[r2SCAN with HSE06 band edges] interface between NiAs and F-terminated diamond(100) (remark: this method failed its lab check): Schottky barrier height for electrons = 2.11 eV, Schottky barrier height for holes = 3.19 eV
[r2SCAN+rVV10] Ge₂Te₃ [R3̄m, rhombohedral]: bare intraband plasma frequency ħω_p = 4.43 eV, lowest of the three principal unscreened plasma energies = 3.50 eV, lowest-energy plasmon = 17.01 eV, αs (opaque sample) = 46 %, visible light transmittance of a 10 nm film = 28 %, spectral extent of optical hyperbolicity = 0.00 eV
[rVV10] Sb₄S₅ [P2₁, monoclinic], at a pressure of 1 GPa: computed direct band gap = 1.078 eV
[r²SCAN] 2H-MoS₂ [P6₃/mmc, hexagonal], P substituting for S next to Ti substituting for Mo (PS–TiMo): transition level ε(1-/2-) measured from the VBM = 0.47 eV
[r2SCAN with HSE06 band edges] Mg₆Se₅S [C2/m, monoclinic], N substituting for Se (NSe), on the 4g position, fractional coordinates 0, 0.33, 0: N_unpaired (q = +2) = 1, N_unpaired (q = +1) = 0.00, N_unpaired (q = -1) = 0.00
[HSE06] Rb12Na5MoBi6 [P-62m]: computed VBM–CBM gap = 0.00 eV
[r2SCAN+rVV10] BaSn₅Te₇ [Cmcm, orthorhombic]: enthalpy of formation = -0.53 eV/atom
[MACE-MPA-0 (machine-learned potential)] L10 NiFe [P4/mmm], -1.5% uniaxial strain along [100]: softest optical mode frequency at q = 0 (negative if unstable) = 168.7 cm^-1
[HSE06+BSE] ZnHfO₃ [R3̄, rhombohedral]: 589 nm refractive index with excitonic contributions included = 2.171
[r²SCAN] YCu2Al5 [Immm]: elastic stiffness C44 = 64.2 GPa, elastic stiffness C55 = 66.8 GPa, elastic stiffness C66 = 73.6 GPa
[r²SCAN] Mn₂FeAl [P4mm, tetragonal]: bare intraband plasma frequency ħω_p = 3.55 eV, lowest of the three principal unscreened plasma energies = 3.13 eV, lowest-energy plasmon = 16.85 eV, −ε1/ε2 at 633 nm = 0.06, αs (opaque sample) = 43 %, visible light transmittance of a 10 nm film = 24 %
[r2SCAN with spin–orbit coupling] normal spinel Mg₂TiO₄ [Fd3̄m, cubic], holes: largest ratio of power factor to scattering time at 300 K = 45 ×10¹⁰ W/(m K² s), largest ratio of power factor to scattering time at 600 K = 50 ×10¹⁰ W/(m K² s), largest ratio of power factor to scattering time at 900 K = 49 ×10¹⁰ W/(m K² s)
[r2SCAN+rVV10] InGaAl₂Br₈ [P3̄m1, trigonal]: formation energy relative to the convex hull = 75 meV/atom, cohesive energy = 3.09 eV/atom, crystal density = 3.14 g/cm3
[r²SCAN] Ba3CuSb2O9 [C2/m]: unsigned on-site spin magnetic moment (Cu, w/ SOC) = 0.68 μ_B
[r²SCAN] InAlSb₂ [Pmm2, orthorhombic]: computed VBM–CBM gap = 0.89 eV
[r2SCAN+rVV10] CaInTe₂ [P4/mmm, tetragonal]: In NQCC (absolute value) = 36.3 MHz, highest-frequency In NQR line = 6.04 MHz
[r²SCAN] V₁₂Sn₃P [Pmmm, orthorhombic]: plasma frequency = 1.53 eV, RMS Fermi velocity = 1.29 ×10⁵ m/s, product of electrical resistivity ρ and carrier mean free path λ = 30.8 ×10⁻¹⁶ Ω m², lowest Drude plasma frequency = 1.44 eV, maximum plasma frequency = 1.66 eV, best-axis ρλ = 29.5 ×10⁻¹⁶ Ω m²
[r²SCAN] Rb₃TlTe₂O₈ [P3̄m1, trigonal]: me* = 0.66 m0
[r²SCAN] FeTiTaO₆ [P4₂nm, tetragonal]: cell volume per atom = 10.9 A^3/atom
[r²SCAN] CaY3In4 [R-3m]: elastic shear modulus = 25.5 GPa, tensile modulus = 66.3 GPa, Poisson coefficient = 0.30, crystal density = 5.93 g/cm3, hydrostatic bulk modulus = 55.6 GPa, universal anisotropy factor AU = 4.0
[r²SCAN] NiPt2Zn [Cmmm]: shortest Ni–Pt bond length = 2.64 Å, shortest Pt–Zn bond length = 2.64 Å
[r2SCAN with HSE06 band edges] β-YF₃, Li in an interstitial position (Liᵢ) (remark: further charges may be stable): transition level ε(1+/0) measured from the VBM = 9.05 eV, donor ionization energy (1+/0) = 1.20 eV
[r²SCAN] Co₂Mn₃S₈ [C2/m, monoclinic]: elastic stiffness C44 = 18.1 GPa, elastic stiffness C55 = 20.3 GPa, elastic stiffness C66 = 58.8 GPa, elastic stiffness C15 = 1.0 GPa, elastic stiffness C25 = 3.9 GPa, elastic stiffness C35 = 2.5 GPa
[r2SCAN with spin–orbit coupling] BaAgP [P6̄m2, hexagonal]: SOC-induced valence-band spin splitting = 0.00 meV, conduction-band spin splitting = 36 meV